| Compound | Symmetry | System | Method | Remark | Result |
|---|---|---|---|---|---|
| face-centered cubic aluminum(111) on top of rhombohedral Bi4Se3(0001) | - | - | r2SCAN+rVV10 | - | work of separation 0.623 J/m^2; shortest distance across the interface 2.96 angstrom; interfacial contact potential -0.321 eV |
| Al2O3 | C2/m | electrons | HSE06+SOC | - | Seebeck coefficient at 900 K and a carrier concentration of 1e+18 cm⁻³ -515 μV/K; Seebeck coefficient at 900 K and a carrier concentration of 1e+19 cm⁻³ -318 μV/K; Seebeck coefficient at 900 K and a carrier concentration of 1e+20 cm⁻³ -138 μV/K |
| Y2Mg3P4 | P2/m | - | DFT-r2SCAN | - | theoretical bandgap 0.38 eV |
| AuSn3 | I-42m | - | DFT-r2SCAN | - | electronic density of states N(EF) with SO coupling 0.41 per eV per atom |
| brownmillerite Sr2In2O5 | Ima2 | In 3d core level, reference: indium, in space group 139 | DFT-r2SCAN | - | binding energy with respect to the top of the valence band 443.27 eV; ΔBE -0.63 eV; core-level shift in the initial-state approximation -2.32 eV; final-state part of the XPS binding energy shift 1.69 eV |
| Ti2Pd2AlSb | I-42d | V_Pd, in the growth that favours it most | r2SCAN with HSE06 band edges | further charges may be stable | formation energy with the Fermi level at midgap 2.11 eV |
| Ca3TeO6 | R3 | - | DFT-HSE06 | - | theoretical smallest direct band-gap energy Eg,dir 5.56 eV |
| KMnVCl6 | P312 | - | DFT-HSE06 | - | theoretical smallest direct band-gap energy Eg,dir 2.65 eV |
| Co2Ni | Cmcm | - | r2SCAN+SOC | - | MAE per unit volume 1.07 MJ/m³; magnetic anisotropy ΔE 0.071 meV per magnetic atom; μ₀H_a 1.7 T; magnetic hardness parameter √(K/(μ₀M_s²)) 0.74; theoretical limit of the magnetic energy product (BH)_max 485 kJ/m³; spin-only saturation magnetization μ₀M_s 1.56 T |
| B2CSe | I-42d | - | DFT-PBEsol | - | lowest optical phonon frequency at Γ (imaginary shown as negative) 239.4 cm^-1 |
| wurtzite zinc monoxide | - | N_O-Li_Zn complex | DFT-HSE06 | Li_Zn probably holds its hole too weakly here | binding energy for (Li_Zn-N_O)[1-] from Li_Zn[1-] + N_O[0] (energy released on pairing) 0.28 eV |
| Ba6Te3Se2S | C2/m | at 300 K | r2SCAN+rVV10 | - | median phonon MFP for thermal transport 33 nm; median phonon group velocity (heat-carrying modes) 1.6 km/s; median lifetime of heat-carrying phonons 19 ps |
| Ca2Cu4Zn3Ga | P-4m2 | - | DFT-r2SCAN | - | mean atoms-in-molecules (AIM) basin volume for Ca 14.0 Å3; mean atoms-in-molecules (AIM) basin volume for Cu 18.2 Å3; mean atoms-in-molecules (AIM) basin volume for Zn 17.8 Å3; mean atoms-in-molecules (AIM) basin volume for Ga 18.9 Å3 |
| SrCuInS3 | P21/m | - | r2SCAN+SOC | The undoped crystal's own electrons and holes change the coefficient by 10 μV/K or more up to 10¹⁸ per cm³ at 900 K, and the second set's often at heavier doping and lower temperature too. Those values hang on the gap, and on giving electrons and holes the same relaxation time. r2SCAN usually makes a gap too narrow. HSE06 gives these bands a gap of 1.67 eV | Seebeck coefficient along the most conductive principal axis at 600 K without doping -103 μV/K; Seebeck coefficient along the most conductive principal axis at 900 K without doping -23 μV/K; 600 K undoped thermopower along the axis of second-highest σ -893 μV/K; 900 K undoped thermopower along the axis of second-highest σ -657 μV/K; intrinsic Seebeck coefficient along the least conductive principal axis at 600 K -867 μV/K; intrinsic Seebeck coefficient along the least conductive principal axis at 900 K -655 μV/K |
| BaFe2I8 | C2/m | - | r2SCAN+U+rVV10 | - | volume 43.7 A^3/atom |
| InAl4NSb4 | R3m | - | DFT-HSE06 | - | theoretical bandgap 0.00 eV |
| Na3Sc3ZrS8 | R-3m | - | r2SCAN shifted to the HSE06 gap | - | RI (long-wavelength limit) 2.40; high-frequency dielectric constant 5.77; optical constant n at 589 nm 2.60; long-wavelength refractive-index anisotropy 0.229; double refraction for 589 nm light 0.329; energy at which direct absorption first reaches 1 per micrometre 2.64 eV |
| Nd3TaO7 | C2221 | (011) surface, O termination above O, O and 2 O, from the bulk band edges | DFT-HSE06 | 4f levels left out | surface ionisation energy 6.91 eV |
| Tl2PbRuF8 | P2/m | - | DFT-r2SCAN | - | ΔE_hull 82 meV per atom; atomisation energy per atom 3.80 eV atom⁻¹; mass per unit volume 6.78 g cm⁻³; ΔEf with SOC -2.046 eV atom⁻¹ |
| ScZr3Zn4 | P4/mmm | - | DFT-r2SCAN | - | Vzz at the Sc nucleus -1.13 ×10²¹ V/m²; Sc-site field-gradient asymmetry parameter 0.00; magnitude of CQ(Sc) 6.00 MHz; highest ν_NQR(Sc) 1.28 MHz |
| CaAuCd | Pnma | - | DFT-r2SCAN | - | enthalpy of formation -0.68 eV atom⁻¹ |
| Li3Pm2TmSe6 | C2/m | - | DFT-r2SCAN | - | enthalpy of formation -1.94 eV atom⁻¹ |
| BAl3Sb4 | R3m | at 0.5 GPa | DFT-r2SCAN | - | lowest optical phonon frequency at Γ (imaginary shown as negative) 43.84 cm^-1 |
| TbMnSi | Pnma | - | DFT-r2SCAN | - | real dielectric function ε1(633 nm) 4.1; imaginary part of the dielectric function at 633 nm 14 |
| HfTi3Ge2C6 | P3m1 | - | DFT-r2SCAN | - | theoretical bandgap 1.14 eV |
| Ba2MgBiSb | Cmc21 | - | r2SCAN+rVV10 | - | Pugh's ductility index (B/G) 1.77; compressional wave velocity 3.17 km/s; vt 1.80 km/s; average sound speed v_avg 2.00 km/s; Debye temperature TD 176 K; κ_min 0.33 W/(m K) |
| Nd4Cu2O7 | C2/m | - | DFT-r2SCAN | - | high-frequency dielectric constant 4.98; ionic contribution to the dielectric constant 17.3; n 2.23; birefringence δ 0.123; below-gap reflectance 0.145; electronic part of the polarisability (αel) 26.2 Å³ per formula unit |
| MgInRhO4 | P4122 | - | DFT-r2SCAN | - | phonon free energy Fph(50 K) 70 meV per atom; phonon free energy Fph(100 K) 69 meV per atom; phonon free energy Fph(200 K) 62 meV per atom; phonon free energy Fph(298 K) 47 meV per atom; phonon free energy Fph(600 K) -32 meV per atom; phonon free energy Fph(1000 K) -192 meV per atom |
| Tb2OSeF2 | P63/m | at 600 K | DFT-r2SCAN | - | median speed of the phonons responsible for heat conduction along the easiest heat-flow direction 1.6 km/s; median lifetime of heat-carrying phonons along the direction of highest thermal conductivity 3.5 ps |
| Ba4Bi2O | I4/mmm | - | DD-RSH-CAM | - | bandgap calculated with the DD-RSH-CAM functional 1.12 eV |
| Ni6ZnAl5 | Cmmm | - | DFT-r2SCAN | - | DOS at EF 0.43 per eV per atom |
| Mg3CoCl8 | R-3m | - | r2SCAN+U+rVV10 | - | Curie–Weiss θ -9.6 K |